crystal  space group  case  functional  remark  result
Mn3FeAl6  Amm2  -  AM05  -  density of states N(E) averaged over approximately E_F ± 0.4 eV 0.787 states/eV per atom; spin polarization ratio near the Fermi energy -58.83 %; largest local spin magnetic moment μ_spin 1.586 μ_B
CsTeSe3  P21/c  Cl on Se's site, site 4e at 0.35 0.01 0.71  DD-RSH-CAM  further charges may be stable  ε(+1/-1) − E_v 0.51 eV; E_c − ε(+1/-1) 0.98 eV